Calculated properties

formula & symmetry & functional & remark & result & experimental value \\
\hline
Hf3GeO8 & I-42m & r2SCAN+rVV10 & - & density ρ 9.50 g cm⁻³; energy relative to competing phases 10 meV per atom; cohesion energy 7.28 eV/atom & - \\
Ca4MgPb3 & I4/mcm & r2SCAN & - & density ρ 5.66 g cm⁻³; energy relative to competing phases 10 meV per atom; cohesion energy 2.95 eV/atom; N(EF) 0.77 per eV per atom & - \\
Tl4PdI6 & P4/mnc & r2SCAN+rVV10 & - & density ρ 6.97 g cm⁻³; energy relative to competing phases 54 meV per atom; cohesion energy 2.57 eV/atom & - \\
rhombohedral Ni3Se2 & - & r2SCAN & - & density ρ 7.46 g cm⁻³; energy relative to competing phases -10 meV per atom; cohesion energy 4.09 eV/atom; N(EF) 0.43 per eV per atom & density 7.287 g/cm³ (rhombohedral, X-ray density) \\
IrCuSi2 & C2/m & r2SCAN & - & density ρ 9.27 g cm⁻³; energy relative to competing phases 77 meV per atom; cohesion energy 5.48 eV/atom; N(EF) 0.18 per eV per atom & - \\
ZrV2O6 & Aea2 & r2SCAN+U & - & density ρ 5.23 g cm⁻³; energy relative to competing phases 14 meV per atom & - \\
amorphous Ta84Ba16 oxide & - & r2SCAN+rVV10 & a learned potential made the glass & density ρ 7.114 g cm⁻³; modulus of elasticity 75.902 GPa; avg. CN of cations 6.005; average bond length d_avg 2.148 Å; energy of formation from the elements -3.103 eV/atom & - \\
Cd5Sn3Ge2N10 & Pna21 & r2SCAN & - & density ρ 6.86 g cm⁻³; energy relative to competing phases 75 meV per atom & - \\
BaEr2CoO5 & Immm & r2SCAN+U & - & density ρ 8.35 g cm⁻³; energy relative to competing phases 17 meV per atom & - \\
Si4N5 & R-3 & r2SCAN & - & density ρ 2.92 g cm⁻³; energy relative to competing phases 105 meV per atom; cohesion energy 5.88 eV/atom & - \\
SiO2–B2O3–Al2O3 glass (57.1 mol% SiO2, 23.6 mol% B2O3, 19.3 mol% Al2O3) & - & r2SCAN+rVV10 & a learned potential made the glass & density ρ 2.195 g cm⁻³; modulus of elasticity 57.398 GPa; avg. CN of cations 3.727; average bond length d_avg 1.598 Å; energy of formation from the elements -2.853 eV/atom & - \\
RbCrV3O8 & Cm & r2SCAN+U & - & density ρ 4.73 g cm⁻³; energy relative to competing phases 18 meV per atom & - \\
thortveitite-type Sc2Ge2O7 & - & r2SCAN & - & density ρ 4.19 g cm⁻³; energy relative to competing phases 17 meV per atom; cohesion energy 5.97 eV/atom & - \\
LiAlSiS4 & I222 & r2SCAN & - & density ρ 1.98 g cm⁻³; cohesion energy 4.19 eV/atom & - \\
SnO2-In2O3-ZnO glass (molar ratio 71.3:14.9:13.8) & - & r2SCAN+rVV10 & a learned potential made the glass & density ρ 6.54 g cm⁻³ & - \\
NiPt8Cu2 & C2/m & r2SCAN & - & density ρ 18.4 g cm⁻³ & - \\